Crystal	Space group	Functional	Remark	Energy of mixing from YB2 and YC2 in the P6/mmm structure [meV/atom]
orthorhombic Y2BC3	#44	DFT-r2SCAN	doubtful: the cell and its end members may not have kept one structure	273.0